| compound | symmetry | functional | result |
|---|---|---|---|
| HfZrNi4Cu6 | Immm | PBEsol | unit cell volume (24 atoms) 308.6 Å³ |
| C<sub>2</sub>SiTi | P-4m2, tetragonal | PBEsol | cell volume (8 atoms) 92.71 Å³ |
| La<sub>3</sub>LiMnO<sub>8</sub>Sr | Amm2, orthorhombic | r2SCAN+U | cell volume 365.7 Å³; number of formula units Z 2 |
| HfTe<sub>5</sub> | Cmcm, orthorhombic | r2SCAN+rVV10 | unit cell volume (24 atoms) 810.0 Å³ |
| Ge<sub>2</sub>S<sub>5</sub>SbSc | Cm, monoclinic | r2SCAN+rVV10 | unit cell volume (18 atoms) 407.1 Å³ |
| BCl<sub>2</sub>KSe<sub>3</sub>Zn<sub>2</sub> | R32, rhombohedral | N12 | cell volume (hexagonal axes) 749.5 Å³; number of atoms in the cell 27; volume per atom 27.76 Å³ |
| Ba<sub>2</sub>O<sub>9</sub>SrTi<sub>3</sub> | P3m1, trigonal | MACE-MPA-0 (machine-learned potential) | unit cell volume (Z = 1) 196.5 Å³ |
| AlCeNiSi<sub>3</sub> | Cmcm, orthorhombic | PBEsol | unit-cell volume (24 atoms) 380.6 Å³; volume per atom 15.86 Å³ |
| SiC | P3m1 | LDA | cell volume (Z = 5) 102.2 Å³ |
| MnSe<sub>4</sub>SiTl<sub>2</sub> | I-42m, tetragonal | HSE06 | unit cell volume (Z = 2) 434.9 Å³ |
| VMnAs | P4/nmm | PBEsol | volume of the unit cell 81.75 Å³; number of formula units Z 2 |
| Ti2S3 | R-3m | optB86b-vdW | unit cell volume (hexagonal axes) 263.0 Å³; number of atoms in the cell 15; volume per atom 17.53 Å³ |
| Bi<sub>2</sub>Sc<sub>5</sub> | Pnma, orthorhombic | PBEsol | volume of the unit cell (Z = 4) 691.0 Å³ |
| As<sub>2</sub>Pd<sub>3</sub> | Ibam, orthorhombic | r2SCAN | unit cell volume 334.4 Å³; number of formula units Z 4; volume per atom 16.72 Å³ |
| GeNbTa<sub>4</sub> | Amm2, orthorhombic | PBEsol | unit cell volume 205.5 Å³; number of formula units Z 2 |
| Mg<sub>4</sub>ScSe<sub>5</sub> | I4/mmm, tetragonal | PBEsol | unit-cell volume 404.3 Å³; number of formula units Z 2 |